Simulation summary

CuTiSn (space group P6<sub>3</sub>mc, hexagonal)
functional: GGA-PBEsol
volume of the conventional unit cell (6 atoms): 98.15 Å³